formula, space group, case, functional, remark, result
SrCu2O2 (strontium copper oxide), No. 141, under uniaxial strain of -2% in the [001] direction, r2SCAN, -, "lowest optical phonon frequency at Γ (imaginary shown as negative) 45.74 cm-1; Tr(κ_L)/3 at 300 K 1.978 W/m·K; κ_ph(300 K) perpendicular to the c axis 1.813 W/m·K; κ_L along the c axis at 300 K 2.307 W/m·K; mean phonon thermal conductivity κ_ph at 300 K, excluding phonon-isotope scattering 1.985 W/m·K"
Na2La2SSe3, No. 156, -, PBEsol, -, "lowest optical phonon frequency at Γ (imaginary shown as negative) 21.18 cm-1; average electronic part of the relative permittivity 5.854; n_avg (long-wavelength limit, mean over directions) 2.420; optical anisotropy Δn (n_e − n_o) -0.267"
KC2S2, No. 139, -, optB88-vdW, -, lowest optical phonon frequency at Γ (imaginary shown as negative) 55.63 cm-1
TaWB (tantalum tungsten boride), No. 127, -, HSE06, -, lowest optical phonon frequency at Γ (imaginary shown as negative) 98.12 cm-1
HfGe3Si2N8, No. 160, -, r2SCAN, -, lowest optical phonon frequency at Γ (imaginary shown as negative) 141.6 cm-1; κ_ph(300 K) perpendicular to the c axis 10.98 W/m·K
SnPtS2Se2, No. 12, -, r2SCAN+rVV10, -, lowest optical phonon frequency at Γ (imaginary shown as negative) 87.18 cm-1
V4C3O, No. 65, -, PET-OMAD-S (machine-learned potential), -, lowest optical phonon frequency at Γ (imaginary shown as negative) 214.1 cm-1
Ni-Pt-Pd-Bi compound NiPtPd8Bi2, No. 12, pressure: 6 GPa, PET-MAD-S 1.6 (machine-learned potential), -, lowest optical phonon frequency at Γ (imaginary shown as negative) 70.82 cm-1
MgCu2Zn2O5 (magnesium copper zinc oxide), No. 160, -, r2SCAN, -, lowest optical phonon frequency at Γ (imaginary shown as negative) 52.85 cm-1
KGaH2 (potassium gallium hydride), No. 63, -, PBEsol, -, lowest optical phonon frequency at Γ (imaginary shown as negative) 85.01 cm-1
BiAsSe2Te, No. 11, pressure: 3 GPa, PET-OMAD-S+D3(BJ) (machine-learned potential), -, lowest optical phonon frequency at Γ (imaginary shown as negative) 46.22 cm-1
actinium oxide (Ac2O3), No. 164, pressure: 16 GPa, HSE06, -, lowest optical phonon frequency at Γ (imaginary shown as negative) 96.10 cm-1
CsGdO2 (cesium gadolinium oxide), No. 194, -, HSE06, -, lowest optical phonon frequency at Γ (imaginary shown as negative) 33.32 cm-1
zincblende mercury telluride, -, -3% (001) biaxial strain, PBEsol, -, lowest optical phonon frequency at Γ (imaginary shown as negative) 112.5 cm-1
AlBrI2, No. 2, -, HSE06+D3, -, lowest optical phonon frequency at Γ (imaginary shown as negative) 15.84 cm-1
stannane (SnH4), No. 15, pressure: 2 GPa, rVV10, -, lowest optical phonon frequency at Γ (imaginary shown as negative) 40.93 cm-1
CsHg2AlTe4 (cesium mercury aluminum telluride), No. 23, -, PET-OMat-S (machine-learned potential), -, lowest optical phonon frequency at Γ (imaginary shown as negative) 15.26 cm-1
CuBiW2O8 (copper bismuth tungsten oxide), No. 1, +1% (001) biaxial strain, r2SCAN, -, "lowest optical phonon frequency at Γ (imaginary shown as negative) 44.93 cm-1; average electronic part of the relative permittivity 5.972; n_avg (long-wavelength limit, mean over directions) 2.444"
Ga2SbSe, No. 166, -, PBEsol, -, lowest optical phonon frequency at Γ (imaginary shown as negative) 76.84 cm-1
V-Co-Al compound VCo3Al2, No. 123, -, r2SCAN, -, lowest optical phonon frequency at Γ (imaginary shown as negative) 152.4 cm-1
Sc-La-In-Sn compound ScLaInSn, No. 216, -, PBEsol, -, lowest optical phonon frequency at Γ (imaginary shown as negative) 113.6 cm-1
Ba-Cu-Zn compound Ba2CuZn, No. 160, pressure: 3 GPa, r2SCAN, -, lowest optical phonon frequency at Γ (imaginary shown as negative) 47.58 cm-1
Pd-Ni-Ag-Sn compound PdNi2AgSn2, No. 65, -, PBEsol, -, lowest optical phonon frequency at Γ (imaginary shown as negative) 30.59 cm-1
COTe, R3m, at 2 GPa, r2SCAN+D3(BJ), -, lowest optical phonon frequency at Γ (imaginary shown as negative) 108.6 cm-1
Au-Cu-Sn compound Au4CuSn3, No. 25, -, PET-MAD-S 1.6 (machine-learned potential), -, lowest optical phonon frequency at Γ (imaginary shown as negative) 31.24 cm-1
K3SbSe3, No. 160, in the unit cell of K3SbTe3, PBEsol, -, "lowest optical phonon frequency at Γ (imaginary shown as negative) 40.49 cm-1; average electronic part of the relative permittivity 4.264; n_avg (long-wavelength limit, mean over directions) 2.065; optical anisotropy Δn (n_e − n_o) -0.248"
ordered BaGa0.5Al3.5, No. 115, -, SevenNet-0 (machine-learned potential), -, lowest optical phonon frequency at Γ (imaginary shown as negative) 44.35 cm-1
H5NBr2, No. 44, pressure: 2 GPa, rVV10, -, lowest optical phonon frequency at Γ (imaginary shown as negative) 78.82 cm-1
Ru-Co-Ag compound Ru2Co3Ag, No. 123, -, HSE06, doubtful: it relaxed to a cell whose proportions differ from the given one's by over 8%, lowest optical phonon frequency at Γ (imaginary shown as negative) 75.18 cm-1
Sc2NiTl, P4/mmm, -, r2SCAN, -, lowest optical phonon frequency at Γ (imaginary shown as negative) 79.44 cm-1
Sc-Ru-Rh-Ga compound ScRuRhGa, No. 216, -, LDA, -, lowest optical phonon frequency at Γ (imaginary shown as negative) 175.2 cm-1
tin dioxide (SnO2), No. 62, in the unit cell of PbO2, PBEsol, -, lowest optical phonon frequency at Γ (imaginary shown as negative) -40.51 cm-1